| Crystal | Theory | Remark | Result |
|---|---|---|---|
| cubic BaF2(111) covered by InSe(0001) (P6_3/mmc) | r2SCAN+rVV10 with HSE06 band edges | - | valence offset (film less substrate) 3.52 eV; conduction offset (film less substrate) -4.19 eV |
| I-42d CdSiAs2(110) on F-43m AlAs(110) | r2SCAN+rVV10 | not checked against measurements | valence offset (film less substrate) 0.33 eV; conduction offset (film less substrate) -0.23 eV |
| P21/c LaTaO4(001) on P42/mnm MgF2(100) | r2SCAN+rVV10 with HSE06 band edges | - | valence offset (film less substrate) 2.10 eV; conduction offset (film less substrate) -2.54 eV |
| Pmn21 Cu3AsS4(010) on Fm-3m GeTe(111) | r2SCAN+rVV10 with HSE06 band edges | - | valence offset (film less substrate) -0.52 eV; conduction offset (film less substrate) 0.17 eV |
| F-43m ScPtSb(110) on P42/mnm SnO2(110) | r2SCAN+rVV10 with HSE06 band edges | - | valence offset (film less substrate) 3.62 eV; conduction offset (film less substrate) 1.54 eV |
| hexagonal SrCuAs(10-10) covered by cubic InAs(100) | r2SCAN+rVV10 with HSE06 band edges | - | valence offset (film less substrate) -0.72 eV; conduction offset (film less substrate) -0.95 eV |
| cubic Si(100) covered by tetragonal SrO2(001) | r2SCAN+rVV10 with HSE06 band edges | - | valence offset (film less substrate) -1.56 eV; conduction offset (film less substrate) 2.03 eV |
| orthorhombic YCuS2(101) covered by cubic ZnS(100), coincidence cell 2 | r2SCAN+rVV10 with HSE06 band edges | - | valence offset (film less substrate) -0.209 eV; conduction offset (film less substrate) 0.543 eV |
| tetragonal LaOF(101) covered by trigonal Pr2O3(01-11) | r2SCAN+rVV10 with HSE06 band edges | 4f levels left out | valence offset (film less substrate) 0.18 eV; conduction offset (film less substrate) -1.02 eV |
| orthorhombic MgB4(101) covered by cubic BP(110) | r2SCAN+rVV10 with HSE06 band edges | - | valence offset (film less substrate) -0.88 eV; conduction offset (film less substrate) 0.40 eV |
| monoclinic ScNbO4(010) covered by orthorhombic LaBO3(101) | r2SCAN+rVV10 with HSE06 band edges | - | valence offset (film less substrate) 0.39 eV; conduction offset (film less substrate) 1.99 eV |
| Pnma GeS(100) on I-42d AgInS2(110) | r2SCAN+rVV10 with HSE06 band edges | - | valence offset (film less substrate) 0.655 eV; conduction offset (film less substrate) 0.890 eV |
| tetragonal AlGaAs2(100) [zincblende (110)] covered by orthorhombic Sc2Te3(001) | r2SCAN+rVV10 with HSE06 band edges | - | valence offset (film less substrate) 0.54 eV; conduction offset (film less substrate) -0.89 eV |
| cubic Cu3NbSe4(110) covered by cubic La2O3(110) | r2SCAN+rVV10 with HSE06 band edges | - | valence offset (film less substrate) -1.18 eV; conduction offset (film less substrate) 1.58 eV |
| F-43m ZnTe(110) on Pm-3m TlBr(100) | r2SCAN+rVV10 with HSE06 band edges | - | valence offset (film less substrate) -0.32 eV |
| hexagonal CuScO2(11-20) covered by tetragonal ZnIn2Se4(100) | r2SCAN+rVV10 with HSE06 band edges | - | valence offset (film less substrate) -0.603 eV; conduction offset (film less substrate) -2.44 eV |